Simulation summary

DFT-r2SCAN run on tetragonal Pt4B (I41/amd) finished: states at Fermi level with spin-orbit coupling = 0.49 per eV per atom, cohesive energy with spin-orbit coupling = 5.42 eV/atom
r2SCAN+rVV10 with HSE06 band edges run on P63/mmc MoTe2(0001) on I-42d AgAlTe2(101) finished: valence offset (film less substrate) = 0.22 eV, conduction offset (film less substrate) = -0.54 eV
r2SCAN+U+rVV10 run on monoclinic Cs2AgVCl6 (C2/m) finished: net magnetic moment = 0.00 μB/atom
DFT-r2SCAN run on monoclinic Ni3Te2 (P21/m) finished: resistivity times mean free path along worst axis = 24.0 ×10⁻¹⁶ Ω m²
r2SCAN+rVV10 run on Ru(0001) on Ta-ended Ta2N(10−11) (ε-Fe2N structure) (remark: this method failed its lab check) finished: work of separation = 5.22 J/m², work of adhesion (at most twice the metal's surface energy) = 5.22 J/m², contact angle = 52 degrees
DFT-HSE06 run on zinc-blende ZnSe (F-43m), In on Zn's site next to interstitial H finished: net spin moment (charge +2) = 0 μB, net spin moment (charge 0) = 0 μB
r2SCAN+rVV10 run on orthorhombic Ba2ScSb2 (Ibam) finished: nearest neighbours (Sc–Sb) = 2.89 Å, nearest neighbours (Ba–Sb) = 3.51 Å
r2SCAN+rVV10 run on Cs2TeBr6 (100)/PtS (101) interface finished: work of separation = 0.38 J/m², shortest distance across = 2.58 Å, interface dipole = -2.01 eV
DFT-r2SCAN run on Sr2CaGa2 (R-3m) finished: shear modulus = 13.4 GPa, Young's modulus = 34.8 GPa, Poisson ratio = 0.30, density = 3.86 g/cm³, hydrostatic bulk modulus = 29.4 GPa, universal anisotropy index = 1.3
DFT (LDA) run on tetragonal Ag7Cu3 (P4mm), (1 1 0) facet, 6.0 Å film finished: work function = 4.87 eV
DFT-r2SCAN run on monoclinic Cs2Cu3SnF12 (P21/c) finished: formation energy = -2.43 eV/atom
DFT-r2SCAN run on NaSm3GeS7 (P63) finished: bulk modulus = 68 GPa